DFT results

(BrF4)(AsF6) (P-1) by r2SCAN+rVV10 => quadrupole coupling size (Br) 208 MHz, highest NQR line (Br) 108 MHz
Ba-Rh-Zn-Ga compound BaRhZnGa (R3m) by r²SCAN => quadrupole coupling size (Ga) 54.9 MHz, highest NQR line (Ga) 27.5 MHz
thallium silver copper iodide (Tl₂AgCuI₄) (I4̄2m) by r2SCAN+rVV10 => quadrupole coupling size (Cu) 4.62 MHz, highest NQR line (Cu) 2.31 MHz, field gradient Vzz (I) 9.87 ×10²¹ V/m², field gradient's asymmetry (I) 0.22, quadrupole coupling size (I) 164 MHz, highest NQR line (I) 48.8 MHz
Hf2GeAs (P4/mmm) by r²SCAN => quadrupole coupling size (As) 3.64 MHz, highest NQR line (As) 1.82 MHz
Ba-Sr-Mg compound BaSr₂Mg₃ (P4/mmm) by r²SCAN => quadrupole coupling size (Sr) 5.73 MHz, highest NQR line (Sr) 0.955 MHz
BaAg₂VSe₃S (P1) by r2SCAN+rVV10 => quadrupole coupling size (V) 4.23 MHz, highest NQR line (V) 0.902 MHz, field gradient Vzz (S) 5.41 ×10²¹ V/m², field gradient's asymmetry (S) 0.09, quadrupole coupling size (S) 9.08 MHz, highest NQR line (S) 4.55 MHz
Hf-Mn-Sn compound HfMn₄Sn (F4̄3m) by r²SCAN => quadrupole coupling size (Mn) 44.3 MHz, highest NQR line (Mn) 12.7 MHz, field gradient Vzz (Sn) -2.32 ×10²¹ V/m², field gradient's asymmetry (Sn) 0.00
cesium zinc cobalt fluoride (Cs₃Zn₂CoF₉) (R3̄m) by r2SCAN+U => quadrupole coupling size (Co) 102 MHz, highest NQR line (Co) 21.9 MHz
barium thorium vanadium oxide (BaThV₂O₈) (P3̄m1) by r²SCAN => quadrupole coupling size (Th) 4729 MHz, highest NQR line (Th) 1419 MHz, field gradient Vzz (V) -0.97 ×10²¹ V/m², field gradient's asymmetry (V) 0.00, quadrupole coupling size (V) 1.22 MHz, highest NQR line (V) 0.261 MHz
radium europium tantalum oxide (Ra₃EuTa₂O₉) (P3̄m1) by r²SCAN => quadrupole coupling size (Ta) 360 MHz, highest NQR line (Ta) 77.2 MHz
Sr2LuOsO6 (P21/c) by r²SCAN => quadrupole coupling size (Lu) 153 MHz, highest NQR line (Lu) 31.9 MHz
Yb2Pd2In (P4/mbm) by r²SCAN => quadrupole coupling size (In) 172 MHz, highest NQR line (In) 28.7 MHz
Ca-Ni-Cu compound CaNi₄Cu (P6̄m2) by r²SCAN => quadrupole coupling size (Cu) 23.0 MHz, highest NQR line (Cu) 11.5 MHz
Sr₆CaHf(BO₃)₆ (R3̄) by r²SCAN => quadrupole coupling size (Ca) 1.08 MHz, highest NQR line (Ca) 0.231 MHz, field gradient Vzz (Hf) 8.68 ×10²¹ V/m², field gradient's asymmetry (Hf) 0.00, quadrupole coupling size (Hf) 708 MHz, highest NQR line (Hf) 152 MHz
niobium vanadium selenide (Nb₂VSe₆) (P1̄) by r2SCAN+rVV10 => quadrupole coupling size (V) 3.15 MHz, highest NQR line (V) 0.635 MHz
yttrium iron copper carbide (Y₂FeCuC) (P4/mmm) by r²SCAN => quadrupole coupling size (Cu) 0.847 MHz, highest NQR line (Cu) 0.424 MHz, field gradient Vzz (C) -2.19 ×10²¹ V/m², field gradient's asymmetry (C) 0.00